LuTeBr in Pmmn, Se on Br's site; r²SCAN+rVV10, against HSE06's band edges (remark: relaxed again to a c axis 9% shorter than its try's); defect's acceptor level, above the valence-band top: 0.26 eV; defect's deepest level, from the nearer band edge: 0.26 eV
orthorhombic Y2W3O12 in Pbcn, interstitial Cu; r²SCAN, against HSE06's band edges; defect's acceptor level, above the valence-band top: 5.44 eV; defect's deepest level, from the nearer band edge: 1.37 eV
wurtzite GaN, substitutional Sr impurity at the Ga site; r²SCAN, against HSE06's band edges; defect's acceptor level, above the valence-band top: 0.92 eV; defect's deepest level, from the nearer band edge: 0.92 eV
GaGeO₃ in P3̄1m, substitutional Mg impurity at the Ga site; r²SCAN, against HSE06's band edges; defect's acceptor level, above the valence-band top: 0.85 eV; defect's deepest level, from the nearer band edge: 0.85 eV; peak of the defect's emission: 1.92 eV; defect's classical barrier to capture: 0.80 eV
ZnCaOS in P6₃mc, substitutional K impurity at the Ca site; r²SCAN, against HSE06's band edges; defect's acceptor level, above the valence-band top: 0.60 eV; defect's deepest level, from the nearer band edge: 0.60 eV; peak of the defect's emission: 2.77 eV; defect's classical barrier to capture: 2.82 eV